{"formula": "Ag-Zn compound AgZn2", "sg": "Cmcm, No. 63", "xc": "r2SCAN meta-GGA", "E_above_hull [meV atom⁻¹]": 9, "cohesive energy E_c [eV per atom]": 1.98, "N(E_F) [per eV per atom]": 0.23, "bare linear specific-heat coefficient γ_b [mJ/(mol K²)]": 1.62, "density [g/cm³]": 8.77}
{"formula": "half-Heusler BiNiMg", "sg": "F-43m, No. 216", "xc": "r2SCAN meta-GGA", "E_above_hull [meV atom⁻¹]": 0.0, "cohesive energy E_c [eV per atom]": 3.09, "N(E_F) [per eV per atom]": 0.48, "bare linear specific-heat coefficient γ_b [mJ/(mol K²)]": 3.36, "density [g/cm³]": 8.14, "E_form (SOC) [eV per atom]": -0.173}
{"formula": "Cs3K2IrO6", "sg": "C2/m", "xc": "r2SCAN meta-GGA", "E_above_hull [meV atom⁻¹]": 18, "cohesive energy E_c [eV per atom]": 3.62, "N(E_F) [per eV per atom]": 0.50, "bare linear specific-heat coefficient γ_b [mJ/(mol K²)]": 14.2, "density [g/cm³]": 5.43, "E_form (SOC) [eV per atom]": -1.307}
{"formula": "Mg-In compound Mg8In3", "sg": "C2/m, No. 12", "xc": "r2SCAN meta-GGA", "E_above_hull [meV atom⁻¹]": 18, "cohesive energy E_c [eV per atom]": 2.00, "N(E_F) [per eV per atom]": 0.37, "bare linear specific-heat coefficient γ_b [mJ/(mol K²)]": 9.7, "density [g/cm³]": 3.63}
{"formula": "Ta-Al compound Ta6Al7", "sg": "R-3m, No. 166", "xc": "r2SCAN meta-GGA", "E_above_hull [meV atom⁻¹]": 27, "cohesive energy E_c [eV per atom]": 5.91, "N(E_F) [per eV per atom]": 0.65, "bare linear specific-heat coefficient γ_b [mJ/(mol K²)]": 19.8, "density [g/cm³]": 10.14, "E_form (SOC) [eV per atom]": -0.313}
{"formula": "Mg8RhBi2", "sg": "C2/m", "xc": "r2SCAN meta-GGA", "E_above_hull [meV atom⁻¹]": 111, "cohesive energy E_c [eV per atom]": 2.33, "N(E_F) [per eV per atom]": 0.29, "bare linear specific-heat coefficient γ_b [mJ/(mol K²)]": 7.5, "density [g/cm³]": 4.69, "E_form (SOC) [eV per atom]": -0.161}
{"formula": "Ta4Fe3", "sg": "P6/mmm", "xc": "r2SCAN meta-GGA", "E_above_hull [meV atom⁻¹]": 17, "cohesive energy E_c [eV per atom]": 6.61, "N(E_F) [per eV per atom]": 0.72, "bare linear specific-heat coefficient γ_b [mJ/(mol K²)]": 11.97, "density [g/cm³]": 14.12, "E_form (SOC) [eV per atom]": -0.073}
{"formula": "YBi2", "sg": "Pnma", "xc": "r2SCAN+rVV10", "E_above_hull [meV atom⁻¹]": 80, "cohesive energy E_c [eV per atom]": 3.83, "N(E_F) [per eV per atom]": 0.53, "bare linear specific-heat coefficient γ_b [mJ/(mol K²)]": 3.72, "density [g/cm³]": 9.40, "E_form (SOC) [eV per atom]": -0.680}
{"formula": "Cu-Au-Al compound CuAu14Al", "sg": "Amm2, No. 38", "xc": "r2SCAN meta-GGA", "E_above_hull [meV atom⁻¹]": 28, "cohesive energy E_c [eV per atom]": 3.51, "N(E_F) [per eV per atom]": 0.29, "bare linear specific-heat coefficient γ_b [mJ/(mol K²)]": 11.0, "density [g/cm³]": 17.32, "E_form (SOC) [eV per atom]": -0.053}
{"formula": "zinc titanium sulfide (ZnTi9S16)", "sg": "Pc, No. 7", "observed": "ZnTi9S16 (cubic face-centered): density 3.51 g/cm³", "xc": "r2SCAN meta-GGA", "E_above_hull [meV atom⁻¹]": 8, "cohesive energy E_c [eV per atom]": 5.03, "N(E_F) [per eV per atom]": 0.31, "bare linear specific-heat coefficient γ_b [mJ/(mol K²)]": 19.0, "density [g/cm³]": 3.46}
{"formula": "Sr-Au-Ga compound Sr2Au6Ga3", "sg": "R-3c, No. 167", "xc": "r2SCAN meta-GGA", "E_above_hull [meV atom⁻¹]": 0.0, "cohesive energy E_c [eV per atom]": 3.57, "N(E_F) [per eV per atom]": 0.28, "bare linear specific-heat coefficient γ_b [mJ/(mol K²)]": 7.3, "density [g/cm³]": 11.42, "E_form (SOC) [eV per atom]": -0.613}
{"formula": "calcium yttrium selenide (CaY5Se6)", "sg": "C2/m, No. 12", "xc": "r2SCAN meta-GGA", "E_above_hull [meV atom⁻¹]": 10, "cohesive energy E_c [eV per atom]": 5.21, "N(E_F) [per eV per atom]": 0.42, "bare linear specific-heat coefficient γ_b [mJ/(mol K²)]": 12.0, "density [g/cm³]": 5.50}
{"formula": "bismuth hafnium telluride (BiHfTe)", "sg": "R-3m, No. 166", "xc": "r2SCAN+rVV10", "E_above_hull [meV atom⁻¹]": 115, "cohesive energy E_c [eV per atom]": 4.39, "N(E_F) [per eV per atom]": 0.44, "bare linear specific-heat coefficient γ_b [mJ/(mol K²)]": 3.12, "density [g/cm³]": 9.60, "E_form (SOC) [eV per atom]": -0.487}
{"formula": "Ba3Pt2Sn3", "sg": "Cmcm", "xc": "r2SCAN meta-GGA", "E_above_hull [meV atom⁻¹]": 91, "cohesive energy E_c [eV per atom]": 4.25, "N(E_F) [per eV per atom]": 0.50, "bare linear specific-heat coefficient γ_b [mJ/(mol K²)]": 9.44, "density [g/cm³]": 7.82, "E_form (SOC) [eV per atom]": -0.827}
{"formula": "Ir-Be-Ga compound Ir5BeGa4", "sg": "P4/mmm, No. 123", "xc": "r2SCAN meta-GGA", "E_above_hull [meV atom⁻¹]": 2, "cohesive energy E_c [eV per atom]": 5.56, "N(E_F) [per eV per atom]": 0.15, "bare linear specific-heat coefficient γ_b [mJ/(mol K²)]": 3.5, "density [g/cm³]": 15.66, "E_form (SOC) [eV per atom]": -0.458}
{"formula": "Ta-Rh-Au compound TaRhAu", "sg": "Imm2, No. 44", "xc": "r2SCAN meta-GGA", "E_above_hull [meV atom⁻¹]": 0.0, "cohesive energy E_c [eV per atom]": 6.00, "N(E_F) [per eV per atom]": 0.41, "bare linear specific-heat coefficient γ_b [mJ/(mol K²)]": 2.91, "density [g/cm³]": 16.43, "E_form (SOC) [eV per atom]": -0.422}